{"compound": "ordered ZnSn0.5Si0.5N2", "space_group": "Pmn2_1, orthorhombic", "system": "Sn antisite on the Zn site (Sn_{Zn}), chemical potential limit: equilibrium with host decomposition phases", "method": "r2SCAN with HSE06 band edges", "remark": "further charges may be stable", "formation energy (EF = Eg/2) [eV]": 0.98}